{"compound": "CdSnP2 chalcopyrite", "method": "r2SCAN", "CBM shift per unit temperature at 300 K excluding lattice expansion [meV/K]": -0.13, "ZPR_c at fixed lattice constants [meV]": -21, "conduction band edge shift at 300 K (fixed lattice) [meV]": -49}